DFT results

At the r2SCAN+rVV10 level, Tl₂UPuS₄ [P2/m, No. 10] shows a N_3p(E_F) of S in states/(eV·S atom) of 0.028.
According to r2SCAN, Mn2Pd8As [P4/mmm] has a N_3d(E_F) of Mn in states/(eV·Mn atom) of 0.15, a N_4d(E_F) of Pd in states/(eV·Pd atom) of 0.25, a N_4s(E_F) of As in states/(eV·As atom) of 0.047 and a N_4p(E_F) of As in states/(eV·As atom) of 0.24.
At the r2SCAN level, Mg₄ZnSn₃ [P4/mmm, No. 123] shows a N_3d(E_F) of Zn in states/(eV·Zn atom) of 0.005, a N_5s(E_F) of Sn in states/(eV·Sn atom) of 0.073 and a N_5p(E_F) of Sn in states/(eV·Sn atom) of 0.44.
At the r2SCAN level, Gd₃Cu₄Ge₄ [Immm, No. 71] shows a N_5d(E_F) of Gd in states/(eV·Gd atom) of 0.32, a N_4f(E_F) of Gd in states/(eV·Gd atom) of 0.021, a N_3d(E_F) of Cu in states/(eV·Cu atom) of 0.087, a N_4s(E_F) of Ge in states/(eV·Ge atom) of 0.013 and a N_4p(E_F) of Ge in states/(eV·Ge atom) of 0.18.
At the r2SCAN level, Sc₆Ru₂Al [Immm, No. 71] shows a N_3d(E_F) of Sc in states/(eV·Sc atom) of 0.77, a N_4d(E_F) of Ru in states/(eV·Ru atom) of 0.33 and a N_3p(E_F) of Al in states/(eV·Al atom) of 0.31.
At the r2SCAN level, Ca₂Pd₂Au [Immm, No. 71] shows a N_3d(E_F) of Ca in states/(eV·Ca atom) of 0.19, a N_4d(E_F) of Pd in states/(eV·Pd atom) of 0.12 and a N_5d(E_F) of Au in states/(eV·Au atom) of 0.072.
At the r2SCAN level, Yb2Cd(BO3)2 [C2/m] shows a N_5d(E_F) of Yb in states/(eV·Yb atom) of 0.005, a N_4f(E_F) of Yb in states/(eV·Yb atom) of 2.07, a N_4d(E_F) of Cd in states/(eV·Cd atom) of 0.00, a N_2p(E_F) of B in states/(eV·B atom) of 0.001 and a N_2p(E_F) of O in states/(eV·O atom) of 0.004.
According to r2SCAN, Ca₂ZnGa₇ [P4̄m2, No. 115] has a N_3d(E_F) of Ca in states/(eV·Ca atom) of 0.18, a N_3d(E_F) of Zn in states/(eV·Zn atom) of 0.010, a N_4s(E_F) of Ga in states/(eV·Ga atom) of 0.038 and a N_4p(E_F) of Ga in states/(eV·Ga atom) of 0.18.